{"formula": "InGa5P3Sb3", "sg": "P3m1", "xc": "PBEsol", "cell volume V (Z = 1) [Å³]": 300.2}
{"formula": "PbCd2STe2", "sg": "P3m1, trigonal", "xc": "PBEsol+D3(BJ)", "cell volume V (Z = 1) [Å³]": 196.5}
{"formula": "Ba3La3AsP2Se3", "sg": "Cm", "xc": "B3PW91", "cell volume V (Z = 2) [Å³]": 775.4, "volume per atom [Å³]": 32.31}
{"formula": "NbGe32Si31", "sg": "P-43m, cubic", "xc": "r²SCANh", "cell volume V (Z = 1) [Å³]": 1371}
{"formula": "LiAgNaSb", "sg": "P63mc, hexagonal", "xc": "HSE06", "cell volume V [Å³]": 177.4, "number of atoms in the cell": 8}
{"formula": "ScBiO3", "sg": "R3c, rhombohedral", "xc": "MACE-MPA-0 (machine-learned potential)", "cell volume V (hexagonal axes, 30 atoms) [Å³]": 427.5}
{"formula": "Pb3BiV3O12", "sg": "Cc", "xc": "r2SCAN", "cell volume V (Z = 4) [Å³]": 1256}
{"formula": "GaNi2Ti", "sg": "P4/mmm, tetragonal", "xc": "PET-OMat-S (machine-learned potential)", "cell volume V (Z = 1) [Å³]": 52.17}
{"formula": "FeWN2", "sg": "P63/mmc", "xc": "r2SCAN", "cell volume V [Å³]": 78.56, "number of atoms in the cell": 8}
{"formula": "SnBaO3", "sg": "R-3, rhombohedral", "xc": "r2SCAN", "cell volume V (hexagonal axes) [Å³]": 485.4, "number of formula units Z": 6, "volume per atom [Å³]": 16.18}
{"formula": "TaCu5", "sg": "P-62m", "xc": "PET-OMat-S (machine-learned potential)", "cell volume V (Z = 1) [Å³]": 77.41}
{"formula": "TlScSe2", "sg": "R-3m, rhombohedral", "xc": "PBEsol", "cell volume V (hexagonal axes, Z = 3) [Å³]": 299.4}